Simulation summary

When the point defect F_S in AgBiSCl₂ (Cmcm, orthorhombic) (in the growth regime where the defect forms most readily) is calculated with r²SCAN with HSE06 band edges, the formation energy with the Fermi level at midgap is 0.73 eV.
We ran r2SCAN on the calcium manganese copper germanide Ca₂Mn₃CuGe₄ (P4̄m2, tetragonal) and found that its d(log moment)/d(log volume) is 0.52 and its hydrostatic bulk modulus is 71.5 GPa.